Calculated properties

Q: What does GGA-PBEsol give for Pd8InAl2 [C2/m, #12]?
A: The formation energy from the elements is -0.61 eV atom⁻¹.

Task: estimate the optPBE-vdW result for MnCo2PdNi4 [P-4m2, #115] (remark: doubtful: it includes the strain energy of another functional's geometry).
Answer: formation energy from the elements 0.04 eV atom⁻¹

Q: What does r²SCAN+rVV10 give for ZrSn4Se6 [C2/m, #12] (spin-restricted)?
A: The formation energy from the elements is -0.71 eV atom⁻¹.

Task: estimate the r2SCAN meta-GGA result for KPH4 [Cmcm, #63].
Answer: formation energy from the elements -0.20 eV atom⁻¹

Q: What does HSE06 hybrid DFT give for GdCoPb5 [P4/mmm, #123] (remark: doubtful: it includes the strain energy of another functional's geometry)?
A: The formation energy from the elements is -0.06 eV atom⁻¹.

Q: What does r2SCAN meta-GGA give for CuRuO3 [Im-3, #204]?
A: The formation energy from the elements is -0.93 eV atom⁻¹.

Q: What does r2SCAN meta-GGA give for Rb2SiSb2 [Ibam]?
A: The formation energy from the elements is -0.42 eV atom⁻¹.

Task: estimate the r2SCAN meta-GGA result for Sc2SbS [R3m, #160].
Answer: formation energy from the elements -1.50 eV atom⁻¹

Task: estimate the r²SCAN+rVV10 result for Cs3CdPu2S6 [C2/m, #12].
Answer: formation energy from the elements -1.63 eV atom⁻¹

Task: estimate the r2SCAN meta-GGA result for Ag2SF [Imma, #74].
Answer: formation energy from the elements -0.65 eV atom⁻¹

Task: estimate the HSE06, corrected for spin-orbit coupling result for Bi3O4Cl [C2/c].
Answer: formation energy from the elements -1.02 eV atom⁻¹

Q: What does DFT-LDA give for BaPd2InGe [P4/nmm] (remark: doubtful: it includes the strain energy of another functional's geometry)?
A: The formation energy from the elements is -0.68 eV atom⁻¹.